DFT results

[DFT (PBEsol)] HfTi2SiO8 (space group Cmmm): unit cell volume = 244.2 Å³, number of formula units Z = 2
[MACE-MPA-0 (machine-learned potential)] LaYInGe (space group Amm2): volume of the conventional unit cell = 222.8 Å³, number of atoms in the cell = 8
[r²SCAN+rVV10] ZnNi3S4 (space group P3m1): cell volume V (Z = 1) = 121.9 Å³, volume per atom = 15.24 Å³
[DFT (r2SCAN)] MnFe5B3 (space group Cmcm): cell volume = 339.5 Å³, number of atoms in the cell = 36
[BEEF-vdW] hafnium gallium carbide (Hf3GaC2) (space group P63/mmc, #194): volume of the unit cell = 182.2 Å³, number of atoms in the cell = 12
[MACE-MPA-0 (machine-learned potential)] gallium indium phosphide (Ga3InP4) (space group Cm, #8): cell volume V = 358.1 Å³, number of formula units Z = 2
[r²SCAN+D3(BJ)-ATM] C12H8AgN5O3 (space group C2): volume of the unit cell (Z = 2) = 624.1 Å³
[SevenNet-0 (machine-learned potential)] Nb-W compound NbW (space group Cmmm, #65): unit cell volume = 68.54 Å³, number of atoms in the cell = 4, volume per atom = 17.14 Å³
[r²SCAN+rVV10] Pt3Pb2 (space group P-3m1): conventional cell volume = 104.1 Å³, number of atoms in the cell = 5
[SevenNet-l3i5 (machine-learned potential)] Ti3NbB4 (space group Cm): unit cell volume (Z = 2) = 173.9 Å³
[DFT (r2SCAN)] D022 NbAl3: cell volume (Z = 2) = 126.1 Å³
[vdW-DF3-opt2] SrFeRhP2 (space group I-4m2): conventional cell volume = 173.1 Å³, number of atoms in the cell = 10, volume per atom = 17.31 Å³
[r²SCANh] scandium indium oxide (ScIn3O6) (space group R-3, #148): cell volume (hexagonal axes, 60 atoms) = 763.2 Å³
[DFT (PBEsol)] ZrTi2GeO8 (space group I-4): unit cell volume (24 atoms) = 238.8 Å³
[MACE-MPA-0 (machine-learned potential)] Ta3W2Al5 (space group P4/mmm): unit-cell volume = 161.5 Å³, number of formula units Z = 1, volume per atom = 16.15 Å³
[r²SCANh] AgZnInSe3 (space group Cm): unit cell volume = 313.2 Å³, number of atoms in the cell = 12
[r²SCAN+rVV10] Cd5Ga2Sb2S5 (space group Imm2): unit cell volume = 725.2 Å³, number of atoms in the cell = 28, volume per atom = 25.90 Å³
[PET-OMat-S (machine-learned potential)] indium aluminum phosphide (In2AlP3) (space group P-3m1, #164): unit cell volume = 116.6 Å³, number of formula units Z = 1, volume per atom = 19.44 Å³
[DFT (r2SCAN)] Mn2As3P5 (space group P1): unit cell volume (10 atoms) = 157.6 Å³
[DFT (r2SCAN)] La4As3Te (space group R-3m, #166): volume of the unit cell (hexagonal axes, 24 atoms) = 740.6 Å³
[DFT (r2SCAN)] Ca-Ag-Zn compound CaAg3Zn2 (space group P63/mmc, #194): conventional cell volume = 229.4 Å³, number of atoms in the cell = 12
[MS-PBEl] Pt-Al compound Pt4Al (space group I4/m, #87): cell volume (10 atoms) = 147.1 Å³
[rev-vdW-DF2] K2CuSbCl6 (space group Fm-3m, #225): cell volume (Z = 4) = 1089 Å³
[r²SCAN+U+rVV10] CuTaCOF6 (space group P213, #198): unit cell volume (Z = 4) = 678.0 Å³
[DFT (PBE)] CuAu-type InGaAs2: cell volume V (4 atoms) = 106.3 Å³
[DFT (r2SCAN)] V-Cr-Fe compound V2Cr8Fe (space group C2/m, #12): unit cell volume (22 atoms) = 282.0 Å³
[r²SCAN+U] potassium rhodium vanadium oxide (KRh2VO6) (space group Cmc21, #36): volume of the conventional unit cell (40 atoms) = 588.4 Å³
[MEAM (force field)] Fe-Ni compound Fe2Ni (space group Immm, #71) (remark: doubtful: it relaxed to a cell whose proportions differ from the given one's by over 8%): unit-cell volume (6 atoms) = 69.88 Å³
[DFT (r2SCAN)] BeO (space group P63/mmc): unit cell volume (Z = 2) = 33.72 Å³, volume per atom = 8.430 Å³
[vdW-DF-cx] ScC3O6H3 (space group R3m, #160): unit cell volume (hexagonal axes, 39 atoms) = 331.9 Å³
[PET-MAD-S 1.6+D3(BJ) (machine-learned potential)] thallium oxide (Tl2O) (space group R-3m, #166): unit cell volume (hexagonal axes, Z = 6) = 413.5 Å³
[DFT (PBEsol)] Mn-Fe-Pt-Pd compound Mn2FePtPd8 (space group Cm, #8): unit cell volume = 341.1 Å³, number of formula units Z = 2